With HSE, we obtain for substitutional chlorine on the oxygen site in β-B4CaO7 (at (0, 0.78, 0.6), Wyckoff 2a) (remark: further charges may be stable) a transition level above valence band (+1/-1) of 5.63 eV and a transition level below conduction band (+1/-1) of 2.95 eV.